Simulation summary

compound; space group; functional; result
Cu6AgSn; P-6m2; DFT-r2SCAN; ρλ figure of merit along the worst transport axis 14.8 ×10⁻¹⁶ Ω m²
La2Sc4Ge3O2; I4/mmm; DFT-r2SCAN; "bare plasma frequency ωpl 1.94 eV; RMS Fermi velocity 3.14 ×10⁵ m/s; bulk resistivity × electron mean free path 43.2 ×10⁻¹⁶ Ω m²; minimum plasma frequency 1.28 eV; max. plasma freq. 2.20 eV; ρλ product along the best axis 34.8 ×10⁻¹⁶ Ω m²"